compound & symmetry & method & result \\
\hline
NaLiRuO$_3$ (sodium lithium ruthenium oxide) & C2/m & r2SCAN meta-GGA & valence-band separation E$_{v1}$ − E$_{v2}$ within the VBM spin channel 0.05 eV \\
Zn$_3$MnS$_4$ (zinc manganese sulfide) & P$\bar{4}$3m & r2SCAN meta-GGA & valence-band separation E$_{v1}$ − E$_{v2}$ within the VBM spin channel 0.00 eV \\
Ca$_2$MnPtO$_6$ (calcium manganese platinum oxide) & C2/m & r2SCAN+U & valence-band separation E$_{v1}$ − E$_{v2}$ within the VBM spin channel 0.03 eV \\
Y$_2$MnFeO$_6$ (yttrium manganese iron oxide) & P2$_1$/c & r2SCAN+U & valence-band separation E$_{v1}$ − E$_{v2}$ within the VBM spin channel 0.90 eV \\
Tl$_3$CePu$_2$S$_6$ (thallium cerium plutonium sulfide) & C2/m & r2SCAN+rVV10 & valence-band separation E$_{v1}$ − E$_{v2}$ within the VBM spin channel 0.48 eV; depth of the opposite-spin valence-band top below the VBM 1.22 eV \\
C$_{26}$H$_{28}$CoN$_4$O$_{12}$ & P$\bar{1}$ & r2SCAN+rVV10 & valence-band separation E$_{v1}$ − E$_{v2}$ within the VBM spin channel 0.05 eV; depth of the opposite-spin valence-band top below the VBM 0.36 eV \\
MnZrS$_3$ (manganese zirconium sulfide) & P2$_1$/m & r2SCAN meta-GGA & valence-band separation E$_{v1}$ − E$_{v2}$ within the VBM spin channel 0.15 eV \\
F4 H2 Mn1 & Fddd & r2SCAN+U & valence-band separation E$_{v1}$ − E$_{v2}$ within the VBM spin channel 0.45 eV \\
InRuSbO6 & P42nm & r2SCAN meta-GGA & valence-band separation E$_{v1}$ − E$_{v2}$ within the VBM spin channel 0.20 eV \\
C$_7$H$_4$FeN$_3$O$_2$S$_2$ & P$\bar{1}$ & r2SCAN+rVV10 & valence-band separation E$_{v1}$ − E$_{v2}$ within the VBM spin channel 0.01 eV \\
TlCoUSe$_3$ (thallium cobalt uranium selenide) & Cmcm & r2SCAN+rVV10 & valence-band separation E$_{v1}$ − E$_{v2}$ within the VBM spin channel 0.00 eV \\
K2PuSi2O6 & R-3m & r2SCAN meta-GGA & valence-band separation E$_{v1}$ − E$_{v2}$ within the VBM spin channel 0.36 eV \\
CrVO$_3$ (chromium vanadium oxide) & P1 & r2SCAN+U & valence-band separation E$_{v1}$ − E$_{v2}$ within the VBM spin channel 0.07 eV \\
C$_{14}$H$_{26}$Mo$_2$N$_3$NaO$_{17}$ & P1 & r2SCAN+U+rVV10 & valence-band separation E$_{v1}$ − E$_{v2}$ within the VBM spin channel 0.61 eV; depth of the opposite-spin valence-band top below the VBM 0.05 eV \\
NaU$_3$O$_8$ (sodium uranium oxide) & P$\bar{6}$2m & r2SCAN+U & valence-band separation E$_{v1}$ − E$_{v2}$ within the VBM spin channel 0.07 eV \\
layered perovskite potassium tetrafluoromanganate(II) & - & r2SCAN+U & valence-band separation E$_{v1}$ − E$_{v2}$ within the VBM spin channel 0.16 eV \\